Cs3Np3ZrS8 (R-3m) / r²SCAN+rVV10 / mean electron effective mass 0.39 m_e
Li3NdY2Se6 (C2/m) / DFT (r2SCAN) / mean electron effective mass 0.46 m_e
Rb2 Se2 (No. 189), electrons / HSE06 + spin-orbit coupling / Seebeck coefficient at 600 K (doping 1e+18 per cm³) -584 μV/K / Seebeck coefficient at 600 K (doping 1e+19 per cm³) -388 μV/K / Seebeck coefficient at 600 K (doping 1e+20 per cm³) -209 μV/K / Seebeck coefficient at 600 K (doping 1e+21 per cm³) -92 μV/K
Ba1 Mn1 O24 Sr7 Ti7 (No. 160) / hybrid DFT (HSE06) / theoretical band gap 3.2 eV